{"compound": "TiNbVSn", "space_group": "F-43m, No. 216", "system": "neutral niobium-on-titanium antisite defect (Nb_Ti), 32-atom supercell", "method": "GGA-PBEsol", "remark": "doubtful: the moment doesn't fit the electron count, so bands are partly filled on this k-mesh", "density of states within about 0.4 eV of the Fermi level [states/eV per atom]": 0.830, "spin polarisation near the Fermi level [%]": -3.31, "net spin moment of the cell [μB]": 1.564, "largest spin moment on one atom [μB]": 0.821}